Calculated properties

Cu2MgSiTe3Se [Cm, No. 8] / HISS+SOC / unit cell volume 420.7 Å³ / number of formula units Z 2
LiGaIr4O8 [F-43m] / DFT-PBE / cell volume V 656.3 Å³ / number of atoms in the cell 56 / volume per atom 11.72 Å³